Calculated properties

With r²SCAN, we obtain for trigonal Sr5Nb4O15 (P-3c1) an electron polaron level below the CBM of 0.98 eV and a stabilization energy due to electron self-trapping of 0.28 eV.
With r²SCAN, we obtain for tetragonal La2MoO6 (I-42m) an electron polaron level below the CBM of 2.06 eV and a stabilization energy due to electron self-trapping of 0.89 eV.